Simulation summary

Li6SrON2 (space group R3m) / HSE06 / calculated electronic band gap: 2.73 eV
GaAlAs2 (space group P3m1), at 1.5 GPa / PBE0@PBE / calculated electronic band gap: 2.36 eV